PET-OMat-S+D3(BJ) (machine-learned potential) run on monoclinic GaTe, uniaxial strain ∥ [010]: +4.5% finished: softest optical mode frequency at q = 0 (negative if unstable) = 36.21 cm-1